Calculated properties

r2SCAN with HSE06 band edges run on Mg5(BO3)3F (Pnma), H_i, under the most favorable growth conditions for the defect finished: defect formation energy at mid-gap = 2.27 eV
HSE06+SOC run on chalcopyrite MgSnSb2, p-type conduction finished: Seebeck coefficient (1e+18 cm⁻³ doping, 300 K) = 394 μV K⁻¹, Seebeck coefficient (1e+19 cm⁻³ doping, 300 K) = 220 μV K⁻¹, Seebeck coefficient (1e+20 cm⁻³ doping, 300 K) = 88 μV K⁻¹, Seebeck coefficient (1e+21 cm⁻³ doping, 300 K) = 26 μV K⁻¹
HSE06 hybrid DFT run on alpha-quartz silica (P3_221), Ga_Si–Ga_Si complex (remark: shallow levels aren't counted) finished: min. stable charge state = -2 e
r2SCAN+rVV10 run on PdIn (P63/mmc) finished: ρ_calc = 9.22 g/cm^3, formation energy with respect to competing phases = 99 meV/atom, cohesive energy = 4.03 eV atom⁻¹, Fermi-level density of states = 0.34 per eV per atom
r2SCAN meta-GGA run on Y5Sc3Se8 (R-3m) finished: real part of the dielectric constant at a wavelength of 633 nm = -4.7, imaginary permittivity ε″ at 633 nm = 2.4
r2SCAN meta-GGA run on Mn2Pd3Al (P4mm) finished: density of states N(E) averaged over approximately E_F ± 0.2 eV = 0.435 states/eV per atom, DOS spin polarization near E_F = -40.58 %, maximum local spin moment = 4.108 μ_B
r2SCAN meta-GGA run on Y6Zn5In (Immm) finished: plasma energy ħω_p = 3.23 eV, square root of the mean-square Fermi velocity = 3.33 ×10⁵ m/s, electrical resistivity times electron MFP = 17.4 ×10⁻¹⁶ Ω m², minimum unscreened plasma frequency = 3.14 eV, largest principal plasma frequency = 3.39 eV, ρ × λ (best axis) = 15.9 ×10⁻¹⁶ Ω m²
r2SCAN+rVV10 run on Cs3TlW2S8 (P-3m1) finished: electron occupation of the 3p subshell per sulfur atom = 4.6, normalized first moment of the occupied S 3p projected density of states about the VBM = -1.75 eV
r2SCAN meta-GGA run on Be2GeO4(011) slab (Pnma) finished: surface IP = 7.45 eV
r2SCAN+rVV10 run on Rb3CuCl5 (Ibam) finished: Pugh ratio (K/G) = 1.77, longitudinal sound velocity v_L = 3.06 km s⁻¹, shear wave velocity = 1.73 km s⁻¹, v_m = 1.93 km s⁻¹, Debye temperature (Θ_D) = 186 K, κ_L,min = 0.38 W/mK
r2SCAN meta-GGA run on Ti3ZnGa2 (P4/mmm) finished: total magnetic moment per atom = 0.00 μB per atom
r2SCAN meta-GGA run on Sr2SbF (P2_1/c) finished: calculated lowest direct bandgap = 2.04 eV
HSE06+SOC run on Al0.5625Ga0.4375P0.6875Sb0.3125/Ge0.90625Si0.09375 heterojunction (substrate: Ge(110)) finished: ΔE_v (Al0.5625Ga0.4375P0.6875Sb0.3125 relative to Ge0.90625Si0.09375) = -0.632 eV, calculated energy gap of Al0.5625Ga0.4375P0.6875Sb0.3125 = 1.484 eV, calculated energy gap of Ge0.90625Si0.09375 = 0.749 eV
r2SCAN with HSE06 band edges run on rhombohedral lanthanum aluminate (R-3c), La_i finished: emission bandwidth at 300 K for hole capture by a center of charge +2 = 0.42 eV
r2SCAN meta-GGA run on Sr2IrO4 (distrontium iridium tetroxide) (I4/mmm) finished: total magnetic moment per atom = 0.13 μB per atom [lab value: Sr2IrO4 (I41/acd): saturation moment per atom = 0.02 μB (weak ferromagnetic moment from spin canting, approximate)]
r2SCAN meta-GGA run on GdSn3V7WO28 (P1) (remark: the magnetic order is undecided) finished: maximum magnetic moment on an individual atom = 6.84 μ_B, J_s = 0.12 T, FM stabilisation energy against the most favourable competing order = 0.0 meV per magnetic atom
r2SCAN+rVV10 run on Ir2CoAl4 (R-3m), neutral Ir_Al (13-fold site), 28-atom simulation cell, with respect to the elemental phases finished: formation energy = 2.49 eV
r2SCAN+U run on Ag2CuP4O12 (C2/c) finished: E_hull = 0.0 meV/atom, ρ_calc = 4.06 g/cm^3
r2SCAN+U run on KV4O10 (Pma2) finished: maximum magnetic moment on an individual atom = 0.61 μ_B, J_s = 0.00 T, FM stabilisation energy against the most favourable competing order = -12 meV per magnetic atom
r2SCAN meta-GGA run on MgHf3Ir4 (R-3m) finished: electron occupation of the 5d subshell per hafnium atom = 3.0, DOS-weighted average of E − E_F over occupied Hf 5d states = -3.90 eV, electron occupation of the 5d subshell per iridium atom = 8.0, DOS-weighted average of E − E_F over occupied Ir 5d states = -3.62 eV
r2SCAN meta-GGA run on Sc3Zr2Zn (P4/mmm) finished: calculated bandgap energy = 0.00 eV
r2SCAN meta-GGA run on HgCd3F8 (Pm-3m) finished: calculated lowest direct bandgap = 2.91 eV, calculated band-gap energy (incl. SOC) = 2.62 eV
PBEsol+D3 run on C2H7N3S2 (P-1) finished: electron effective mass = 1.65 m_e
DFT (PBEsol) run on B3As2Bi (P3m1), on the lattice of B3As2Sb finished: average nearest-neighbor distance = 2.071 Å, average of the 4 shortest interatomic distances from the Bi site = 2.242 Å
HSE06 hybrid DFT run on LaCrSbO6 (Cc) finished: calculated lowest direct bandgap = 2.86 eV, calculated band-gap energy (incl. SOC) = 2.80 eV
r2SCAN+U shifted to the HSE06 gap run on LaMnF7 (P2_1/c) finished: n_b(589 nm) = 1.61, n (λ = 589 nm, E nearly ⊥ ab) = 1.62, n(589 nm) at 8° from the a axis = 1.63
DFT-LDA run on MgAg2Te2 (P-3m1) finished: bulk elastic modulus = 63 GPa
r2SCAN meta-GGA run on FrF3 (P2_12_12_1) finished: E_hull = 0.0 meV/atom, ρ_calc = 5.11 g/cm^3, ΔH_f (incl. SOC) = -1.526 eV atom⁻¹
r2SCAN meta-GGA run on RbMn4S8 (R-3m) finished: mean Bader atomic volume of rubidium = 29.0 Å^3, mean Bader atomic volume of manganese = 9.1 Å^3, mean Bader atomic volume of sulfur = 26.5 Å^3
DFT-LDA run on ScNbW4 (F-43m), using the ScZrW4 cell parameters finished: density of states N(E) averaged over approximately E_F ± 0.2 eV = 0.409 states/eV per atom
r2SCAN meta-GGA run on Ru3PdAl4 (Pmmm) finished: average QTAIM charge of Ru = -2.20 e, average QTAIM charge of Pd = -1.54 e, average QTAIM charge of Al = 2.04 e
HSE06+SOC run on CaAu2SnS4 (I222), electrons finished: Seebeck coefficient (1e+18 cm⁻³ doping, 300 K) = -397 μV K⁻¹, Seebeck coefficient (1e+19 cm⁻³ doping, 300 K) = -206 μV K⁻¹, Seebeck coefficient (1e+20 cm⁻³ doping, 300 K) = -63 μV K⁻¹